monoclinic Cs2CaFeI6 (space group C2/m, No. 12) by DFT-HSE06 → maximum absolute site-projected moment within Fe spheres 3.67 μB
orthorhombic Na2BeH4 (space group Pnma, No. 62) by DFT-r2SCAN → EFG tensor eigenvalue Vzz for Be -0.082 ×10²¹ V/m², quadrupole asymmetry parameter for beryllium 0.74, absolute value of eQV_zz/h at the beryllium nucleus 0.105 MHz, frequency of the uppermost Be NQR line 0.057 MHz
PtGaGe (space group F-43m), (110) surface, 10.5 Å film by DFT-PBEsol → calculated E_gap 0.00 eV
orthorhombic ordered Ta0.5Nb1.5Ni (space group Fmm2, No. 42) by DFT-r2SCAN → softest optical mode frequency at q = 0 (negative if unstable) 85.43 cm^-1
Sr2Cu2CoAlO7 (space group Ima2) by r2SCAN+U → effective hole mass along the crystallographic c axis 4.1 mₑ, effective hole mass parallel to b 5.4 mₑ, hole effective mass along the a axis 8.4 mₑ
MgCd2Se2S (space group Cmc21), Cd vacancy by r2SCAN+rVV10 with HSE06 band edges → zero-phonon line (ZPL) for electron capture at q = -1 1.02 eV, reorganization energy for electron capture by the q = -1 defect 0.47 eV, average phonon energy for electron capture in charge state -1 20 meV, Huang–Rhys factor S (lower bound, electron capture, q = -1) 23.2, classical energy barrier to non-radiative electron capture by the defect in charge state -1 0.16 eV, peak photon energy emitted if electron capture by the -1 charge state is radiative 0.55 eV
monoclinic Ta3Nb4W4 (space group C2/m, No. 12) by DFT-r2SCAN → real part ε1 of the complex permittivity for 633 nm light -2.2, absorptive part ε2 of the complex permittivity for 633 nm light 22
monoclinic V2MoTe6 (space group C2/m, No. 12), -2.25% [010] uniaxial strain by rVV10 → softest optical mode frequency at q = 0 (negative if unstable) 53.07 cm^-1
tetragonal Cd2UF8 (space group I-42m, No. 121) by r2SCAN+U → ab-plane effective electron mass 13 mₑ
tetragonal Mg2PAt (space group I-42d, No. 122) by DFT-r2SCAN → mean atomic volume 31.5 A^3/atom
monoclinic Rb2Ho2PaSe6 (space group C2/m, No. 12) by r2SCAN+rVV10 (remark: 4f levels left out) → energy above the ground-state hull 2 meV per atom, ρ 5.58 g cm⁻³, net moment of the non-4f electrons 1 μB per formula unit, formation energy per atom including spin-orbit coupling -1.912 eV/atom
monoclinic CuInZrSe3 (space group P21/m, No. 11) by DFT-PBEsol → softest optical mode frequency at q = 0 (negative if unstable) 38.84 cm^-1
CuAg3Si2Se6 (space group P1) by PET-OMat-S (machine-learned potential) → compression modulus 50 GPa
trigonal Ba4Cr2TaS9 (space group P321, No. 150) by DFT-r2SCAN → Pugh ratio (K/G) 1.76, speed of longitudinal sound waves 4.42 km/s, transverse elastic wave velocity vt 2.51 km/s, average speed of sound 2.79 km/s, T_Debye 288 K, κph,min 0.63 W/(m·K)
tetragonal ZrCuSn2 (space group P4/nmm, No. 129), (100) facet, ZrCuSn2-terminated, with ZrCuSn2 beneath by DFT-r2SCAN → shift of the outer Zr atoms toward the vacuum, relative to the slab midplane -0.18 Å, shift of the outer Cu atoms toward the vacuum, relative to the slab midplane -0.21 Å, shift of the outer Sn atoms toward the vacuum, relative to the slab midplane 0.16 Å
CaCuN (space group P42/mmc) by DFT-r2SCAN → formation energy -0.66 eV/atom